Simulation summary

orthorhombic InCuTe2 (Pmn21) by r2SCAN+rVV10 → modulus of the indium nuclear quadrupole coupling e²Qq/h 176 MHz, highest nuclear quadrupole resonance frequency of indium 29.3 MHz
triclinic C16H17NO3S (P-1) by r2SCAN+rVV10 → modulus of the sulfur nuclear quadrupole coupling e²Qq/h 30.5 MHz, highest nuclear quadrupole resonance frequency of sulfur 17.2 MHz
hexagonal AlZrMg14 (P-6m2) by r2SCAN → modulus of the aluminum nuclear quadrupole coupling e²Qq/h 1.73 MHz, highest nuclear quadrupole resonance frequency of aluminum 0.519 MHz
Sr2LaIrO6 (R-3) by r2SCAN → modulus of the lanthanum nuclear quadrupole coupling e²Qq/h 59.7 MHz, highest nuclear quadrupole resonance frequency of lanthanum 12.8 MHz, electric field gradient V_zz at O 6.95 ×10²¹ V/m², electric field gradient asymmetry η at the oxygen nucleus 0.12, modulus of the oxygen nuclear quadrupole coupling e²Qq/h 4.30 MHz, highest nuclear quadrupole resonance frequency of oxygen 1.29 MHz
rhombohedral Al2ZnCu4Sc (R-3m) by r2SCAN → modulus of the zinc nuclear quadrupole coupling e²Qq/h 0.216 MHz, highest nuclear quadrupole resonance frequency of zinc 0.065 MHz, electric field gradient V_zz at Al 1.73 ×10²¹ V/m², electric field gradient asymmetry η at the aluminum nucleus 0.00, modulus of the aluminum nuclear quadrupole coupling e²Qq/h 6.12 MHz, highest nuclear quadrupole resonance frequency of aluminum 1.84 MHz
Ti2MoGe2 (P4/mbm) by r2SCAN → modulus of the molybdenum nuclear quadrupole coupling e²Qq/h 0.707 MHz, highest nuclear quadrupole resonance frequency of molybdenum 0.212 MHz, electric field gradient V_zz at Ge 6.66 ×10²¹ V/m², electric field gradient asymmetry η at the germanium nucleus 0.75, modulus of the germanium nuclear quadrupole coupling e²Qq/h 31.6 MHz, highest nuclear quadrupole resonance frequency of germanium 5.02 MHz
monoclinic C14H8Cu2N6O (C2/c) by r2SCAN+rVV10 → modulus of the oxygen nuclear quadrupole coupling e²Qq/h 8.18 MHz, highest nuclear quadrupole resonance frequency of oxygen 2.44 MHz
tetragonal MoBi2O6 (P42/mnm) by r2SCAN → modulus of the molybdenum nuclear quadrupole coupling e²Qq/h 4.59 MHz, highest nuclear quadrupole resonance frequency of molybdenum 1.25 MHz